First-principles data

a-Si₆₇C₈H₂₅ (2.216 g/cc) by r2SCAN+rVV10 (remark: a learned potential made the glass; the alloy has partly unmixed; this method failed its lab check; its conductivities tend to be low) -> k_AF (T = 100 K) 0.385 W/(m·K), k_AF (T = 150 K) 0.501 W/(m·K), k_AF (T = 200 K) 0.567 W/(m·K), k_AF (T = 250 K) 0.607 W/(m·K), k_AF (T = 400 K) 0.661 W/(m·K), k_AF (T = 500 K) 0.675 W/(m·K)
β-Si3N4 (space group P63/m), Ag on Si's site by HSE06 -> (2-/3-) defect level above the top of the valence band 3.26 eV, (2-/3-) defect level below the bottom of the conduction band 2.51 eV
VPaTlO₅ (space group C2/c, No. 15) by r2SCAN shifted to the HSE06 gap -> RI (long-wavelength limit) 2.13, ion-clamped dielectric constant 4.54, refractive index at 589 nm 2.32, Δn (long-wavelength limit) 0.123, birefringence at 589 nm 0.198, threshold energy for direct absorption of 1 per micrometer 2.32 eV
TlAuSe (space group Cmcm), (110) surface by r²SCAN -> VBM depth below vacuum 4.71 eV
SnIr₄Sc₃ (space group R3̄m, No. 166) by r²SCAN -> Bader volume averaged over Sc sites 9.4 Å^3, Bader volume averaged over Ir sites 22.4 Å^3, Bader volume averaged over Sn sites 15.5 Å^3
Ti₂N (101̄1) surface (space group P3̄1m, No. 162), 9.7 Å film by vdW-DF2 (remark: doubtful: it includes the strain energy of another functional's geometry) -> E_surf 1.92 J/m2
MgZn2In (space group P4/mmm) by r²SCAN -> Zn quadrupolar coupling magnitude 1.13 MHz, highest Zn NQR frequency 0.321 MHz, main component V_zz of the EFG tensor at In 3.46 ×10²¹ V/m², quadrupole asymmetry parameter for indium 0.00, In quadrupolar coupling magnitude 64.6 MHz, highest In NQR frequency 10.8 MHz
LiLuSe2 (space group R-3m) by r²SCAN -> E_above_hull 0.0 meV atom⁻¹, cohesive energy 4.65 eV atom⁻¹, ρ 6.36 g cm⁻³
SnZn₂Ba₂As (space group P6̄m2, No. 187), on the lattice of Ba2Au2SnAs by TPSS -> average DOS within approximately ±0.2 eV of the Fermi level 0.768 states/eV per atom
ZrIr (space group Cmcm), no spin by r²SCAN -> ρ 12.93 g cm⁻³, cohesive energy 7.35 eV atom⁻¹, N(E_F) 0.64 per eV per atom
BiCu (space group Pmma, No. 51), +1% biaxial strain in the (001) plane by rev-vdW-DF2 -> volume per atom 22.1 A^3/atom
MgAgAsO₄ (space group I4̄, No. 82) by r²SCAN (remark: signs depend on the cell's orientation) -> d14 (SHG) 0.63 pm/V, d31 (SHG) -0.49 pm/V
ZnCdS₂ (space group P4̄m2, No. 115), Ni at the Zn position (NiZn) by r2SCAN with HSE06 band edges -> ZPL energy for electron capture by the +1 charge state 2.12 eV, structural relaxation energy after a defect of charge +1 captures an electron 0.33 eV, ⟨ħω⟩ (e⁻ capture, initial q = +1) 33 meV, lower limit of the Huang-Rhys parameter for electron capture at q = +1 10.0, classical activation energy for non-radiative electron capture by a centre of charge +1 2.43 eV, peak emission energy E_em for electron capture at charge +1 (if radiative) 1.79 eV
Fm-3m RbBr(110) on Pm-3m KMnF3(110) by r2SCAN+rVV10 -> work of separation per unit area 0.434 J/m2, minimum atom–atom distance between film and substrate 2.66 Å, potential step due to the interface dipole -0.304 eV
Pt₂CoHf (space group P4/mmm, No. 123) by HISS -> net magnetization 0.34 μ_B/atom
β-PtO2 (space group Pnnm), Sm on Pt's site by r2SCAN with HSE06 band edges (remark: 4f levels left out) -> (0/1-) defect level above the top of the valence band 0.10 eV, (0/1-) defect level below the bottom of the conduction band 1.94 eV